DFT results

| crystal | symmetry | method | result |
|---|---|---|---|
| IrFe14Ge | No. 65 | r2SCAN meta-GGA | absolute value of the spin moment μ_S at the Ir site (SOC included) 0.79 μ_B; total spin magnetic moment with spin-orbit coupling 38.51 μB per formula unit |
| CuBiAgF6 | No. 15 | r2SCAN+U | absolute value of the spin moment μ_S at the Cu site (SOC included) 0.79 μ_B |
| Sr6FeIr2O12 | C2/m | r2SCAN meta-GGA | absolute value of the spin moment μ_S at the Fe site (SOC included) 3.80 μ_B; absolute value of the spin moment μ_S at the Ir site (SOC included) 0.62 μ_B; total spin magnetic moment with spin-orbit coupling 7.55 μB per formula unit |
| Pt9Rh2Ni | No. 123 | r2SCAN meta-GGA | absolute value of the spin moment μ_S at the Ni site (SOC included) 1.03 μ_B; absolute value of the spin moment μ_S at the Rh site (SOC included) 0.75 μ_B; absolute value of the spin moment μ_S at the Pt site (SOC included) 0.31 μ_B; total spin magnetic moment with spin-orbit coupling 5.10 μB per formula unit |
| PuTlNa2Br8 | No. 10 | r2SCAN+U | absolute value of the spin moment μ_S at the Pu site (SOC included) 4.62 μ_B |
| Zn2PtNi5 | No. 65 | r2SCAN meta-GGA | absolute value of the spin moment μ_S at the Ni site (SOC included) 0.60 μ_B; total spin magnetic moment with spin-orbit coupling 2.84 μB per formula unit |
| Sn2FeLa6 | No. 189 | r2SCAN meta-GGA | absolute value of the spin moment μ_S at the Fe site (SOC included) 2.87 μ_B |
| Cu2NiHf3 | No. 65 | r2SCAN meta-GGA | absolute value of the spin moment μ_S at the Hf site (SOC included) 0.15 μ_B; total spin magnetic moment with spin-orbit coupling 0.95 μB per formula unit |
| Tl2Cu2PuSe4 | C2/m | r2SCAN+rVV10 | absolute value of the spin moment μ_S at the Pu site (SOC included) 4.11 μ_B |
| KNaCmF6 | No. 147 | r2SCAN meta-GGA | size of the spin moment μ_S per curium atom with spin-orbit interaction included 5.36 μ_B; total spin magnetic moment with spin-orbit coupling 5.79 μB per formula unit |
| U2MnK3Se6 | No. 12 | r2SCAN+rVV10 | absolute value of the spin moment μ_S at the Mn site (SOC included) 4.51 μ_B; absolute value of the spin moment μ_S at the U site (SOC included) 2.21 μ_B |
| IrRhNiTa | No. 47 | r2SCAN meta-GGA | absolute value of the spin moment μ_S at the Ni site (SOC included) 0.47 μ_B; absolute value of the spin moment μ_S at the Rh site (SOC included) 0.22 μ_B; absolute value of the spin moment μ_S at the Ir site (SOC included) 0.16 μ_B; total spin magnetic moment with spin-orbit coupling 0.68 μB per formula unit |
| NpBa2Li2S5 | No. 12 | r2SCAN meta-GGA | absolute value of the spin moment μ_S at the Np site (SOC included) 2.77 μ_B |
| RbCmP4O12 | C2/c | r2SCAN meta-GGA | size of the spin moment μ_S per curium atom with spin-orbit interaction included 6.35 μ_B; total spin magnetic moment with spin-orbit coupling 6.84 μB per formula unit |
| Co2BiO6 | No. 162 | r2SCAN+U | absolute value of the spin moment μ_S at the Co site (SOC included) 0.19 μ_B; total spin magnetic moment with spin-orbit coupling 1.00 μB per formula unit |
| Ca2MnPt4Si3 | P-4m2 | r2SCAN meta-GGA | absolute value of the spin moment μ_S at the Mn site (SOC included) 3.79 μ_B |
| VNpRbO6 | No. 5 | r2SCAN+U | absolute value of the spin moment μ_S at the Np site (SOC included) 0.75 μ_B; total spin magnetic moment with spin-orbit coupling 0.93 μB per formula unit |
| VNpSrO6 | No. 149 | r2SCAN+U | absolute value of the spin moment μ_S at the Np site (SOC included) 1.10 μ_B; absolute value of the spin moment μ_S at the V site (SOC included) 0.75 μ_B; total spin magnetic moment with spin-orbit coupling 1.93 μB per formula unit |
| TaMn2Pd8 | C2/m | r2SCAN meta-GGA | absolute value of the spin moment μ_S at the Mn site (SOC included) 4.13 μ_B |
| Tl3VBr7 | C2 | r2SCAN+U+rVV10 | absolute value of the spin moment μ_S at the V site (SOC included) 1.78 μ_B; total spin magnetic moment with spin-orbit coupling 1.05 μB per formula unit |
| NpMg2Na3Se6 | No. 12 | r2SCAN meta-GGA | absolute value of the spin moment μ_S at the Np site (SOC included) 2.42 μ_B |
| NpNiAc2O8 | No. 2 | r2SCAN+U | absolute value of the spin moment μ_S at the Ni site (SOC included) 0.86 μ_B; total spin magnetic moment with spin-orbit coupling 1.00 μB per formula unit |
| PuSr2O4 | No. 55 | r2SCAN+U | absolute value of the spin moment μ_S at the Pu site (SOC included) 3.35 μ_B |
| Sn2Ti3Mn3O16 | No. 8 | r2SCAN+U | absolute value of the spin moment μ_S at the Mn site (SOC included) 2.63 μ_B |
| PuI3Br | Imma | r2SCAN+rVV10 | absolute value of the spin moment μ_S at the Pu site (SOC included) 4.14 μ_B |
| MnMgRbTe3 | No. 11 | r2SCAN+rVV10 | absolute value of the spin moment μ_S at the Mn site (SOC included) 4.07 μ_B |
| CeMgSn | Pnma | r2SCAN meta-GGA | absolute value of the spin moment μ_S at the Ce site (SOC included) 1.34 μ_B; total spin magnetic moment with spin-orbit coupling 1.91 μB per formula unit |
| Sn3Pt12Rh | No. 123 | r2SCAN meta-GGA | absolute value of the spin moment μ_S at the Rh site (SOC included) 1.11 μ_B; total spin magnetic moment with spin-orbit coupling 2.50 μB per formula unit |
| Pt2NiFe | No. 139 | r2SCAN meta-GGA | absolute value of the spin moment μ_S at the Fe site (SOC included) 3.39 μ_B; absolute value of the spin moment μ_S at the Ni site (SOC included) 0.90 μ_B; absolute value of the spin moment μ_S at the Pt site (SOC included) 0.40 μ_B; total spin magnetic moment with spin-orbit coupling 4.91 μB per formula unit |
| PuPbBa2S5 | No. 36 | r2SCAN+rVV10 | absolute value of the spin moment μ_S at the Pu site (SOC included) 4.07 μ_B |
| IrNi12Ge3 | No. 123 | r2SCAN meta-GGA | absolute value of the spin moment μ_S at the Ir site (SOC included) 0.75 μ_B; total spin magnetic moment with spin-orbit coupling 4.16 μB per formula unit |
| CrMn3Te4 | No. 164 | r2SCAN meta-GGA | absolute value of the spin moment μ_S at the Mn site (SOC included) 4.35 μ_B; absolute value of the spin moment μ_S at the Cr site (SOC included) 3.64 μ_B; total spin magnetic moment with spin-orbit coupling 0.97 μB per formula unit |